{"formula": "ordered Sc0.25Ga0.75N", "sg": "Cm, No. 8", "case": "Mg_Ga center, site 2a at 0.24 0 0.9", "xc": "HSE06", "emission bandwidth at 300 K for electron capture by a center of charge 0 [eV]": 0.51}
{"formula": "Au2Ca3SrSb2", "sg": "P-4m2, No. 115", "xc": "PBEsol", "heat of formation [eV atom⁻¹]": -0.90}